When Cr3N2 [R-3m] is calculated with rVV10, the unit-cell volume (hexagonal axes) is 135.9 Å³ and the number of formula units Z is 3.